First-principles data

[PBEsol] Ti3Ta2NbMo3Al3 in Cmm2: volume of the conventional unit cell = 385.1 Å³, number of atoms in the cell = 24, volume per atom = 16.05 Å³
[r2SCAN] orthorhombic InMnF3 in Ama2 (remark: not the ground state): volume of the conventional unit cell (20 atoms) = 368.1 Å³, volume per atom = 18.41 Å³
[HSE06] orthorhombic IrSbS in Pca2_1: volume of the conventional unit cell = 220.2 Å³, number of formula units Z = 4
[r2SCAN+rVV10] trigonal Sr3Ti2ZrO9 in P-3m1: volume of the conventional unit cell = 188.5 Å³, number of formula units Z = 1
[r2SCAN] trigonal NiSnN2 in P3m1: volume of the conventional unit cell = 51.32 Å³, number of formula units Z = 1
[r2SCAN] tetragonal Mg2Rh2Al in I4/mmm: volume of the conventional unit cell = 153.8 Å³, number of atoms in the cell = 10
[r2SCAN] FeZn3 in R-3m: volume of the conventional unit cell (hexagonal axes, Z = 9) = 472.0 Å³, volume per atom = 13.11 Å³
[r2SCAN] Mg2Cd2S3Se in Pmm2: volume of the conventional unit cell = 198.3 Å³, number of formula units Z = 1
[r2SCAN] tetragonal Hf4Ni3As8 in P-4m2: volume of the conventional unit cell (15 atoms) = 250.8 Å³
[HSE06] orthorhombic Cu2HgGeS2Te2 in Fmm2: volume of the conventional unit cell = 781.8 Å³, number of atoms in the cell = 32
[SevenNet-0 (machine-learned potential)] rhombohedral CrVCN in R3m: volume of the conventional unit cell (hexagonal axes, Z = 3) = 104.8 Å³, volume per atom = 8.736 Å³
[PBE] cubic TaGe in F-43m: volume of the conventional unit cell (8 atoms) = 200.3 Å³
[r2SCAN] V3In in Cmcm: volume of the conventional unit cell (Z = 4) = 250.1 Å³
[r2SCAN] orthorhombic SrPbHf2O6 in Imm2: volume of the conventional unit cell = 276.1 Å³, number of formula units Z = 2, volume per atom = 13.81 Å³
[PET-OMat-S+D3(BJ) (machine-learned potential)] trigonal HgBr2 in P-3m1: volume of the conventional unit cell (Z = 1) = 89.81 Å³
[HSE06] rhombohedral Ta2V3Ni in R-3m: volume of the conventional unit cell (hexagonal axes, 18 atoms) = 256.3 Å³, volume per atom = 14.24 Å³